Ba3ZnPtO6 (space group R-3c), point defect Vac(O) | r2SCAN with HSE06 band edges (remark: further charges may be stable) | E_ZPL (electron capture, initial charge +1) 2.96 eV | relaxation energy for electron capture in charge state +1 0.88 eV | ⟨ħω⟩ (e⁻ capture, initial q = +1) 43 meV | lower bound to the Huang-Rhys S factor for electron capture at a centre in charge state +1 20.5 | classical electron capture barrier for charge state +1 1.23 eV | luminescence band maximum for radiative capture of an electron by the defect with charge +1 2.08 eV
4H-SiC, point defect Co(Si), 2b site (1/3, 2/3, 0.25) | HSE06 | E_ZPL (hole capture, initial charge -2) 1.80 eV | relaxation energy E_rel (hole capture, initial charge -2) 0.33 eV | mean phonon energy ħω for hole capture at q = -2 84 meV | lower bound to the Huang-Rhys S factor for hole capture at a centre in charge state -2 3.9 | classical nonradiative hole-trapping barrier (defect charge -2 before capture) 1.66 eV | vertical emission energy for radiative hole capture by the -2 state 1.47 eV
ZnBeSi2N4 (space group I-4), point defect Vac(N) | r2SCAN with HSE06 band edges (remark: further charges may be stable) | E_ZPL (hole capture, initial charge 0) 3.75 eV | relaxation energy E_rel (hole capture, initial charge 0) 0.70 eV | mean phonon energy ħω for hole capture at q = 0 76 meV | lower bound to the Huang-Rhys S factor for hole capture at a centre in charge state 0 9.2 | classical nonradiative hole-trapping barrier (defect charge 0 before capture) 3.28 eV | vertical emission energy for radiative hole capture by the 0 state 3.04 eV
wolframite-type MgMoO4 (space group P2/c), F on O's site, site 4g at 0.28 0.39 0.06 | r2SCAN with HSE06 band edges (remark: further charges may be stable) | E_ZPL (hole capture, initial charge 0) 2.91 eV | relaxation energy E_rel (hole capture, initial charge 0) 0.88 eV | mean phonon energy ħω for hole capture at q = 0 80 meV | lower bound to the Huang-Rhys S factor for hole capture at a centre in charge state 0 10.9 | classical nonradiative hole-trapping barrier (defect charge 0 before capture) 1.18 eV | vertical emission energy for radiative hole capture by the 0 state 2.04 eV
Ba2YGaTe5 (space group Cmc21), point defect Fe(Ga) | r2SCAN+rVV10 with HSE06 band edges | E_ZPL (hole capture, initial charge -1) 0.83 eV | relaxation energy E_rel (hole capture, initial charge -1) 0.22 eV | mean phonon energy ħω for hole capture at q = -1 16 meV | lower bound to the Huang-Rhys S factor for hole capture at a centre in charge state -1 14.0 | classical nonradiative hole-trapping barrier (defect charge -1 before capture) 0.42 eV | vertical emission energy for radiative hole capture by the -1 state 0.61 eV
MgSi2B12 (space group Pnma), point defect N(Si), Wyckoff position 4c at (0.08, 0.25, 0.87) | r2SCAN with HSE06 band edges | E_ZPL (hole capture, initial charge 0) 1.39 eV | relaxation energy E_rel (hole capture, initial charge 0) 0.48 eV | mean phonon energy ħω for hole capture at q = 0 62 meV | lower bound to the Huang-Rhys S factor for hole capture at a centre in charge state 0 7.6 | classical nonradiative hole-trapping barrier (defect charge 0 before capture) 0.44 eV | vertical emission energy for radiative hole capture by the 0 state 0.92 eV
PbUO2(SeO3)2 (space group Pmc21), point defect Nb(U) | r2SCAN with HSE06 band edges (remark: further charges may be stable) | E_ZPL (electron capture, initial charge 0) 2.28 eV | relaxation energy for electron capture in charge state 0 1.15 eV | ⟨ħω⟩ (e⁻ capture, initial q = 0) 54 meV | classical electron capture barrier for charge state 0 0.28 eV | luminescence band maximum for radiative capture of an electron by the defect with charge 0 1.13 eV | emission linewidth at 300 K for electron capture by the 0 charge state 0.67 eV
ordered Sn0.25Ge0.75O2 (space group Immm), point defect Vac(Ge), Wyckoff site 2b, x = 0, y = 0.5, z = 0.5 | r2SCAN with HSE06 band edges (remark: further charges may be stable) | E_ZPL (electron capture, initial charge -1) 1.78 eV | relaxation energy for electron capture in charge state -1 0.42 eV | ⟨ħω⟩ (e⁻ capture, initial q = -1) 66 meV | lower bound to the Huang-Rhys S factor for electron capture at a centre in charge state -1 6.3 | classical electron capture barrier for charge state -1 1.11 eV | luminescence band maximum for radiative capture of an electron by the defect with charge -1 1.36 eV
KAsF6 (space group R-3m), point defect Vac(F) | r2SCAN with HSE06 band edges | E_ZPL (hole capture, initial charge 0) 4.18 eV | relaxation energy E_rel (hole capture, initial charge 0) 2.33 eV | mean phonon energy ħω for hole capture at q = 0 49 meV | lower bound to the Huang-Rhys S factor for hole capture at a centre in charge state 0 47.9 | classical nonradiative hole-trapping barrier (defect charge 0 before capture) 0.37 eV | vertical emission energy for radiative hole capture by the 0 state 1.85 eV
ordered Ga1.75Al0.25O3 (space group P-1), point defect Vac(Ga), Wyckoff site 2i, x = 0.09, y = 0.09, z = 0.7 | r2SCAN with HSE06 band edges | E_ZPL (electron capture, initial charge -2) 2.07 eV | relaxation energy for electron capture in charge state -2 1.25 eV | ⟨ħω⟩ (e⁻ capture, initial q = -2) 57 meV | lower bound to the Huang-Rhys S factor for electron capture at a centre in charge state -2 22.1 | classical electron capture barrier for charge state -2 0.14 eV | luminescence band maximum for radiative capture of an electron by the defect with charge -2 0.82 eV
Sr2P2S6 (space group P21/c), point defect Cl(S), on the 4e position, fractional coordinates 0.36, 0.5, 0.26 | r2SCAN with HSE06 band edges (remark: further charges may be stable) | E_ZPL (hole capture, initial charge -1) 2.14 eV | relaxation energy E_rel (hole capture, initial charge -1) 0.88 eV | mean phonon energy ħω for hole capture at q = -1 28 meV | lower bound to the Huang-Rhys S factor for hole capture at a centre in charge state -1 31.1 | classical nonradiative hole-trapping barrier (defect charge -1 before capture) 0.46 eV | vertical emission energy for radiative hole capture by the -1 state 1.27 eV
MgAs2 (space group I4122), Ge on As's site | r2SCAN with HSE06 band edges | E_ZPL (electron capture, initial charge 0) 0.86 eV | relaxation energy for electron capture in charge state 0 0.35 eV | ⟨ħω⟩ (e⁻ capture, initial q = 0) 21 meV | lower bound to the Huang-Rhys S factor for electron capture at a centre in charge state 0 16.4 | classical electron capture barrier for charge state 0 0.19 eV | luminescence band maximum for radiative capture of an electron by the defect with charge 0 0.52 eV
Ti2Pd2AlSb (space group I-42d), point defect N(Sb) | r2SCAN with HSE06 band edges (remark: further charges may be stable) | E_ZPL (hole capture, initial charge -1) 0.62 eV | relaxation energy E_rel (hole capture, initial charge -1) 0.04 eV | vertical emission energy for radiative hole capture by the -1 state 0.58 eV | emission FWHM at 300 K for hole capture in charge state -1 0.11 eV
hexagonal CsCdBr3, point defect Cd(i) | r2SCAN+rVV10 with HSE06 band edges (remark: further charges may be stable) | E_ZPL (hole capture, initial charge +1) 2.32 eV | relaxation energy E_rel (hole capture, initial charge +1) 1.02 eV | mean phonon energy ħω for hole capture at q = +1 15 meV | lower bound to the Huang-Rhys S factor for hole capture at a centre in charge state +1 66.7 | classical nonradiative hole-trapping barrier (defect charge +1 before capture) 0.41 eV | vertical emission energy for radiative hole capture by the +1 state 1.30 eV
columbite MgNb2O6, point defect Pm(Mg) | r2SCAN with HSE06 band edges (remark: further charges may be stable) | E_ZPL (hole capture, initial charge 0) 4.36 eV | relaxation energy E_rel (hole capture, initial charge 0) 0.85 eV | mean phonon energy ħω for hole capture at q = 0 80 meV | lower bound to the Huang-Rhys S factor for hole capture at a centre in charge state 0 10.6 | classical nonradiative hole-trapping barrier (defect charge 0 before capture) 3.63 eV | vertical emission energy for radiative hole capture by the 0 state 3.51 eV
Bi2Si3O9 (space group P63/m), point defect N(O), Wyckoff site 12i, x = 0.08, y = 0.66, z = 0.61 | r2SCAN with HSE06 band edges | E_ZPL (electron capture, initial charge 0) 3.17 eV | ⟨ħω⟩ (e⁻ capture, initial q = 0) 60 meV